MACE-MPA-0 (machine-learned potential) run on In3GaP2Sb2 (C2) finished: volume of the unit cell = 466.1 Å³, number of atoms in the cell = 16
optB88-vdW run on AsNV2 (P63/mmc) finished: volume of the unit cell (8 atoms) = 95.66 Å³, volume per atom = 11.96 Å³
GGA-PBE run on In3O6Sc (R3) finished: volume of the unit cell (hexagonal axes) = 388.7 Å³, number of atoms in the cell = 30, volume per atom = 12.96 Å³
GGA-PBEsol run on CoFe2Si (I4/mmm) finished: volume of the unit cell = 83.87 Å³, number of formula units Z = 2
HSE run on Au2Pd3V (Cmmm) (remark: not the ground state; doubtful) finished: volume of the unit cell = 191.6 Å³, number of formula units Z = 2
GGA-PBEsol run on TaNi2 (Immm) finished: volume of the unit cell (6 atoms) = 76.64 Å³
PET-OMat-S (machine-learned potential) run on Zn5SSe2Te2 (Cm) finished: volume of the unit cell = 502.5 Å³, number of formula units Z = 2
PET-OMat-S (machine-learned potential) run on AgINi2O6 (R3) (remark: not the ground state) finished: volume of the unit cell (hexagonal axes, Z = 3) = 358.9 Å³